crystal  space group  case  method  remark  result  experiment
CaGaO4B  No. 37  calculated at 600 K  DFT (r2SCAN)  -  lattice thermal conductivity (κl) along [100] 1.9 W/(m·K); lattice contribution to the b-axis thermal conductivity 1.7 W/(m·K); lattice thermal conductivity along the c axis 2.2 W/(m·K)  -
Ti3Sb  Pm-3n  dilute P solute  DFT (r2SCAN)  it replaces Sb; with a chemical potential of -1.78 eV for the replaced atom  solution enthalpy referenced to the pure solute element -2.08 eV  -
Tl2Sb2O9P2  No. 18  -  G0W0 with spin-orbit coupling  -  calculated E_gap 4.8 eV  -
LuScTi4Co6  I4/mmm  -  DFT (PBEsol)  -  atomic volume 14 Å^3/atom  -
ordered Ba0.8Sr0.2O  No. 87  N substitutional on O, crystallographic site 2b, atomic coordinates (0, 0, 0.5)  r²SCAN with HSE06 band edges  -  emission linewidth at 300 K for hole capture by the -1 charge state 0.51 eV  -
V2Mn2MgO8  No. 38  -  r²SCAN+U  -  single-axis rms displacement u_rms (Mg, 0 K) 0.058 Å; single-axis rms displacement u_rms (Mn, 0 K) 0.045 Å; single-axis rms displacement u_rms (V, 0 K) 0.040 Å; single-axis rms displacement u_rms (O, 0 K) 0.061 Å  -
W2TiO7  No. 4  -  r²SCAN+U+rVV10  -  ρ 7.73 g/cc; energy above the lowest-energy combination of other phases 28 meV atom⁻¹  -
BeZnTe2  No. 31  Li substitutional on Zn, in the growth limit that most favours this defect  r²SCAN+rVV10 with HSE06 band edges  -  defect formation energy with EF halfway between the VBM and CBM -0.41 eV  -
Be2Nb2ZrGe2  No. 71  -  DFT (PBEsol)  -  E_f -0.6 eV/atom  -
YTi0.25Fe0.75O3  No. 62  configurationally random alloy  r²SCAN+U  -  atomic volume 11 Å^3/atom  -
rhombohedral RbTmO2(10-14)/orthorhombic lanthanum scandate (111) junction, lattice match 2  -  -  r²SCAN+rVV10 with HSE06 band edges  4f levels left out  hole barrier from RbTmO2 into LaScO3 0.384 eV; electron barrier from LaScO3 into RbTmO2 -0.339 eV  -
27R-SiC  No. 160  calculated at 600 K  DFT (r2SCAN)  -  phonon frequency below which 50% of the heat is carried 207 cm^-1; phonon frequency below which 90% of the heat is carried 400 cm^-1  -
ZrAt2Br  No. 63  -  r²SCAN+rVV10  -  bare Drude plasma energy 2.22 eV; lowest principal unscreened plasma frequency 0.57 eV; lowest volume plasmon energy Ep 1.53 eV; onset of interband transitions 0.31 eV; width of the transparent region above the plasmon frequency 1.19 eV; fraction of incident sunlight absorbed by an opaque specimen 74 %  -
InTi2NbB  No. 123  -  DFT (r2SCAN)  -  ρ 6.363 g/cc; average distance from each atom to its closest neighbor 2.346 Å; lattice parameter a 4.317 Å; unit-cell parameter c 4.401 Å; ⟨dNN⟩ (Nb site, 2-fold coordination) 2.200 Å  -
AlV5C2  No. 71  -  DFT (r2SCAN)  -  ρ 5.55 g/cc; energy above the lowest-energy combination of other phases 90 meV atom⁻¹; cohesive energy of the solid 5.71 eV/atom; Fermi-level density of states 0.47 per eV per atom  -
AgAlS2  P3m1  -0.75% biaxial strain in the (11-20) plane  DD-RSH-CAM  -  calculated minimum direct band gap 3.297 eV  unstrained AgAlS2 (chalcopyrite, I-42d): band gap 3.13 eV
InYbCs2I6  No. 225  -  r²SCAN+rVV10  -  occupied In 5s band centre relative to EF -3.75 eV; In 5p PDOS per atom integrated over occupied states 1.3; I 5p PDOS per atom integrated over occupied states 5.4; occupied I 5p band centre relative to EF -2.57 eV  -
LaZn5Ga7  Imm2  -  DFT (r2SCAN)  -  bare Drude plasma energy 6.29 eV; lowest principal unscreened plasma frequency 6.19 eV; lowest volume plasmon energy Ep 13.32 eV; negative of the ratio of the real to the imaginary part of the permittivity at 633 nm 1.0; fraction of incident sunlight absorbed by an opaque specimen 19 %; fraction of daylight transmitted by a 10-nm-thick film 12 %  -
Tb3Pr2Si4  No. 14  -  DFT (r2SCAN)  -  atomic volume 25 Å^3/atom  -
WSc6Te2  No. 189  -  DFT (r2SCAN)  -  E_f -0.6 eV/atom  -
GaNbSi  No. 63  -  DFT (r2SCAN)  -  principal EFG component Vzz at the Nb site -3.11 ×10²¹ V/m²; asymmetry parameter of the electric field gradient at Nb 0.26; magnitude of CQ(Nb) 24.1 MHz; highest zero-field quadrupole resonance frequency of the Nb nuclei 3.99 MHz; principal EFG component Vzz at the Ga site -2.32 ×10²¹ V/m²; asymmetry parameter of the electric field gradient at Ga 0.61  -
Sc3AsSe2  No. 15  -  DFT (r2SCAN)  -  atomic volume 20 Å^3/atom  -
NpUBaS6  No. 163  -  r²SCAN+rVV10  -  principal EFG component Vzz at the Ba site 1.87 ×10²¹ V/m²; asymmetry parameter of the electric field gradient at Ba 0.01; magnitude of CQ(Ba) 10.7 MHz; highest zero-field quadrupole resonance frequency of the Ba nuclei 5.33 MHz; principal EFG component Vzz at the S site 0.94 ×10²¹ V/m²; asymmetry parameter of the electric field gradient at S 0.88  -
Mg4NiAg  P4/mmm  -  DFT (r2SCAN)  -  perceptual lightness L* 86; color coordinate a* 0.00; yellowness (b*) -4; chroma (C*ab) 4  -